DFT results

r2SCAN+U gives orthorhombic BiMnTiO$_5$ (bismuth manganese titanium oxide) (space group Pbam) a total magnetic moment per formula unit of 0.00 μB. r2SCAN+D3 gives orthorhombic MnSO$_4$ (space group Cmcm) (remark: D3 may have made this false; in its own antiferromagnetic order) a total magnetic moment per formula unit of 0.00 μB.